Computed values

At the r2SCAN+rVV10 level, LiTlY2Cl8 (#10) shows a distance to the convex hull of 84 meV per atom, an E_coh of 4.23 eV atom⁻¹, a mass density of 3.33 g/cm^3 and an E_form (SOC) of -2.283 eV atom⁻¹. According to r2SCAN+U+rVV10, RbGeVBr6 (#149) has a distance to the convex hull of 75 meV per atom and a mass density of 3.72 g/cm^3.